{"formula": "Co3In", "sg": "P4/nmm", "xc": "r2SCAN meta-GGA", "volume of the conventional unit cell (Z = 10) [Å³]": 591.2, "volume per atom [Å³]": 14.78}
{"formula": "PtPd2", "sg": "Cmcm", "xc": "DFT (PBEsol)", "volume of the conventional unit cell [Å³]": 176.0, "number of atoms in the cell": 12, "volume per atom [Å³]": 14.67}
{"formula": "2H-CuScO2", "xc": "SevenNet-l3i5 (machine-learned potential)", "volume of the conventional unit cell [Å³]": 104.3, "number of formula units Z": 2, "volume per atom [Å³]": 13.04}
{"formula": "ZnAl4", "sg": "No. 166", "xc": "r2SCAN meta-GGA", "volume of the conventional unit cell (hexagonal axes) [Å³]": 234.5, "number of atoms in the cell": 15}
{"formula": "Sc2Au2CuAg", "sg": "No. 139", "xc": "HSE06 hybrid DFT", "volume of the conventional unit cell (24 atoms) [Å³]": 425.2, "volume per atom [Å³]": 17.71}
{"formula": "MgPd3Au2", "sg": "No. 65", "xc": "r2SCAN meta-GGA", "volume of the conventional unit cell (Z = 2) [Å³]": 191.0}
{"formula": "C4H4Br2HgN2", "sg": "No. 15", "xc": "DFT-LDA", "volume of the conventional unit cell (Z = 4) [Å³]": 687.8, "volume per atom [Å³]": 13.23}
{"formula": "In3As2Sb", "sg": "No. 8", "xc": "DFT (PBE)", "volume of the conventional unit cell [Å³]": 765.1, "number of atoms in the cell": 24}